DFT results

compound  symmetry  theory  unscreened free-electron (Drude) plasma energy [eV]  minimum Drude plasma frequency over polarization directions [eV]  lowest bulk plasmon energy [eV]  plasmonic quality factor −ε_1/ε_2 at 633 nm  solar-weighted absorptance of an optically thick sample [%]  fraction of daylight transmitted by a 10-nm-thick film [%]
Pt2Y3Zn9  Immm, No. 71  r²SCAN  3.71  2.81  13.64  0.55  35  31